Task: estimate the PET-OMat-S (machine-learned potential) result for CsKTe [P4/nmm].
Answer: unit-cell volume (6 atoms) 293.9 Å³

Task: estimate the LDA result for Mn1 Nb1 Pt2 [No. 123].
Answer: conventional cell volume 57.06 Å³ and number of atoms in the cell 4

Task: estimate the r2SCAN result for Sc5Si4 [Pnma].
Answer: unit-cell volume 682.6 Å³, number of atoms in the cell 36 and volume per atom 18.96 Å³

Q: What does GFN1-xTB (tight binding) give for C2 Si3 [No. 44]?
A: The conventional cell volume is 269.2 Å³, the number of formula units Z is 4 and the volume per atom is 13.46 Å³.

Task: estimate the PET-OMat-S (machine-learned potential) result for Hg5 S2 Se2 Te1 [No. 160].
Answer: volume of the conventional unit cell (hexagonal axes, 30 atoms) 913.4 Å³

Q: What does BLYP give for TlSe-type thallium monosulfide?
A: The cell volume (Z = 8) is 500.1 Å³.

Task: estimate the LDA result for Al2 As2 Ga3 P3 [No. 160].
Answer: unit cell volume (hexagonal axes, 30 atoms) 623.7 Å³

Task: estimate the PBEsol result for Cu1 In2 Sn1 [No. 225].
Answer: volume of the conventional unit cell 354.5 Å³ and number of formula units Z 4

Q: What does r2SCAN give for Cr1 Mo1 V2 [No. 123]?
A: The cell volume (4 atoms) is 53.10 Å³.

Q: What does r2SCAN+rVV10 give for Cd1 I6 Zn2 [No. 7]?
A: The unit-cell volume is 1528 Å³ and the number of formula units Z is 4.

Task: estimate the r2SCAN-L result for orthorhombic calcium bromide.
Answer: unit-cell volume (6 atoms) 195.0 Å³ and volume per atom 32.50 Å³

Task: estimate the r2SCAN result for zinc-blende ZnO.
Answer: volume of the unit cell 94.36 Å³ and number of atoms in the cell 8

Q: What does PBEsol give for B2 In1 Lu1 O6 [No. 148]?
A: The volume of the unit cell (hexagonal axes, 30 atoms) is 325.4 Å³.

Task: estimate the PET-MAD-S 1.6 (machine-learned potential) result for Ag1 Cu5 [No. 189].
Answer: volume of the conventional unit cell (6 atoms) 75.01 Å³

Q: What does PBEsol give for MgHfO3 [R3c]?
A: The unit cell volume (hexagonal axes) is 340.0 Å³ and the number of atoms in the cell is 30.

Task: estimate the r2SCAN result for As1 Ca5 Ni2 [No. 140].
Answer: unit-cell volume (32 atoms) 805.4 Å³ and volume per atom 25.17 Å³

Task: estimate the r2SCAN+SOC result for Ca3 La2 [No. 166].
Answer: volume of the conventional unit cell (hexagonal axes) 614.0 Å³ and number of formula units Z 3

Q: What does vdW-DF-cx give for cesium magnesium bromide [No. 194]?
A: The cell volume is 321.9 Å³ and the number of formula units Z is 2.

Task: estimate the PBEsol result for Cu1 Ir2 Li1 O6 [No. 146].
Answer: conventional cell volume (hexagonal axes, Z = 3) 300.3 Å³

Task: estimate the r2SCAN+rVV10 result for As1 Ga4 P1 S3 [No. 29].
Answer: volume of the conventional unit cell (Z = 4) 784.1 Å³

Q: What does r2SCAN give for Ba5 Nb4 O15 [No. 164]?
A: The unit cell volume is 348.0 Å³ and the number of formula units Z is 1.

Q: What does r2SCAN-L give for As2 Ga1 In2 Sb1 [No. 1]?
A: The volume of the unit cell (6 atoms) is 172.8 Å³ and the volume per atom is 28.80 Å³.

Q: What does PBEsol give for Li2 Mg1 S4 Ti1 [No. 82]?
A: The unit-cell volume (16 atoms) is 339.8 Å³.

Q: What does vdW-DF give for MgIr2In [Fm-3m]?
A: The unit cell volume is 268.3 Å³ and the number of formula units Z is 4.